First-principles data

DFT (r2SCAN) predicts that Ba2Zn4Sn3Ge (P-4m2, no. 115) has a mean Ba Bader volume of 27.1 Å³, a mean Zn Bader volume of 19.0 Å³, a mean Sn Bader volume of 30.1 Å³ and a mean Ge Bader volume of 26.1 Å³. r²SCAN+rVV10 predicts that C16H14ClNO3S (P1, no. 1) has an energy above the convex hull of 275 meV atom⁻¹, a cohesive energy per atom of 4.97 eV/atom and a ρ_calc of 1.57 g/cm³. r²SCAN + SOC predicts that Na2Rh2GeSe6 (C2/m, no. 12) has a hole-band spin splitting of 0.00 meV, a valence-band spin-splitting strength αv of 0.00 eV Å, a CB spin splitting of 0.00 meV and a spin-splitting coefficient αCB of 0.00 eV Å. DFT (r2SCAN) predicts that Y9Mg3C2 (P-3m1, no. 164) has a magnetic moment at the C site of -0.04 μ_B. DFT (r2SCAN) predicts that Zr2Nb (C2/m, no. 12) has a bulk modulus of 106 GPa. HSE03 gives CoNi5 (P-62m, no. 189) (remark: doubtful: the run may have ended in a false, metastable or unconverged electronic or spin state) an electronic DOS in a window of about ±0.2 eV centered on the Fermi energy of 0.361 states/eV per atom, an electron spin polarization in an energy window around EF of -37.45 % and a largest local spin magnetic moment μ_spin of 2.279 μ_B. r²SCAN and r²SCAN+rVV10 predicts that KNiPS4 (P42/mnm, no. 136) has a maximum polar-mode LO frequency ωLO of 618 cm-1. r²SCAN+rVV10 predicts that Cu6TiNbTe8 (P-4m2) has a plasma frequency ωp of 1.65 eV, a r.m.s. Fermi speed of 2.02 ×10⁵ m/s, a ρ0λ product of 39.8 ×10⁻¹⁶ Ω m², a minimum plasma frequency of 1.64 eV, a maximum plasma frequency of 1.66 eV and a figure of merit ρλ along the optimal transport axis of 39.0 ×10⁻¹⁶ Ω m².